Calculated properties

With DFT (r2SCAN), we obtain for Cd2SnGeP4 in I-4 a unit cell volume of 383.5 Å³ and a number of formula units Z of 2.

With GFN1-xTB (tight binding), we obtain for CuPt-ordered Ga2PAs a unit cell volume (hexagonal axes) of 277.9 Å³, a number of formula units Z of 3 and a volume per atom of 23.16 Å³.

With DFT-PBEsol, we obtain for ZrTiPt2Si2 in P-4m2 a unit-cell volume of 105.8 Å³ and a number of formula units Z of 1.

Calculations on Ag2SiO3 in P212121 with hybrid DFT (HSE06) yield a cell volume V of 328.6 Å³ and a number of atoms in the cell of 24.

Calculations on Y2Co12Ni5 in Cm with DFT-PBEsol yield a cell volume (Z = 2) of 460.2 Å³.

Calculations on TiRe in Pm-3m with DFT-PBEsol yield a unit cell volume of 29.28 Å³ and a number of formula units Z of 1.

Calculations on Rb4PtPdF12 in R-3m with PW91 yield a unit cell volume (hexagonal axes, Z = 3) of 1018 Å³ and a volume per atom of 18.84 Å³.

With r²SCAN+U, we obtain for Sr2YCu3O6 in P4/mmm a unit cell volume of 165.7 Å³, a number of formula units Z of 1 and a volume per atom of 13.81 Å³.

With DFT (r2SCAN), we obtain for MnRuAs in Pnma a conventional cell volume (12 atoms) of 180.0 Å³.

Calculations on rock-salt TiC in Fm-3m with DFT (r2SCAN) yield a cell volume (Z = 4) of 81.06 Å³.

Calculations on Y4Se3SCl4 in Fmm2 with HSE06+D3(BJ) yield a unit cell volume of 1294 Å³ and a number of atoms in the cell of 48.

With PBE+D3(BJ), we obtain for Rb2Na2Se3S3 in Cm a unit-cell volume of 540.2 Å³ and a number of formula units Z of 2.

Calculations on B2Al2PAs3 in Cm with DFT-PBEsol yield a unit cell volume (Z = 2) of 279.5 Å³.

Calculations on Cd4S3Se in P3m1 with PET-MAD-S 1.6 (machine-learned potential) yield a cell volume V of 209.4 Å³ and a number of formula units Z of 1.

Calculations on In2As in P63/mmc with r²SCAN+SOC yield a unit-cell volume of 142.9 Å³, a number of atoms in the cell of 6 and a volume per atom of 23.81 Å³.

Calculations on AlHf2TaO8 in I-4 with MACE-MPA-0 (machine-learned potential) yield a unit cell volume of 257.6 Å³ and a number of atoms in the cell of 24.

With DFT (r2SCAN), we obtain for NbVPd8 in Cmmm a unit cell volume of 299.4 Å³, a number of formula units Z of 2 and a volume per atom of 14.97 Å³.

Calculations on GeC in P-6m2 with r²SCAN+D3(BJ) yield a volume of the unit cell of 21.91 Å³ and a number of formula units Z of 1.

Calculations on TaC in P63/mmc with DFT (r2SCAN) yield a unit cell volume (Z = 4) of 88.64 Å³.

With DFT (r2SCAN), we obtain for NaCaPt4 in F-43m a unit cell volume (Z = 4) of 435.1 Å³.

Calculations on CsMnF4 in P1 with r²SCAN+U yield a volume of the conventional unit cell (Z = 3) of 362.5 Å³.

With HSE06+D3, we obtain for HgZn2(SH)S2Cl in P21/m a volume of the unit cell (Z = 2) of 326.7 Å³.

With r²SCAN+D3(BJ), we obtain for TiZrTaS6 in P3m1 a cell volume (9 atoms) of 182.7 Å³ and a volume per atom of 20.31 Å³.

Calculations on BiNiO3 in R3c with DFT-PBEsol yield a unit-cell volume (hexagonal axes) of 333.0 Å³ and a number of atoms in the cell of 30.

Calculations on AgAlP2S6 in C2 with r²SCAN+rVV10 yield a unit cell volume (Z = 2) of 406.2 Å³.

With r²SCAN+D3(BJ), we obtain for ordered ZrS0.2Se1.8 in P3m1 a cell volume V of 378.5 Å³ and a number of atoms in the cell of 15.

With rigid-ion Morse (force field), we obtain for α-PbO2-type SnO2 in Pbcn a unit cell volume of 142.1 Å³, a number of atoms in the cell of 12 and a volume per atom of 11.85 Å³.

Calculations on wurtzite ZnSe with DFT (LDA) yield a cell volume of 85.80 Å³ and a number of atoms in the cell of 4.

Calculations on Sr2GeTe3 in P-3m1 with DFT-PBE yield a conventional cell volume of 412.9 Å³ and a number of atoms in the cell of 12.

With PET-OMat-S (machine-learned potential), we obtain for KTaO3 in Pm-3m a cell volume (5 atoms) of 65.29 Å³.

With DFT (r2SCAN), we obtain for HgCr2O4 in Fd-3m a unit cell volume of 655.8 Å³ and a number of atoms in the cell of 56.

With PET-OMAD-S (machine-learned potential), we obtain for B2PSb in R3m a unit cell volume (hexagonal axes, Z = 3) of 174.8 Å³.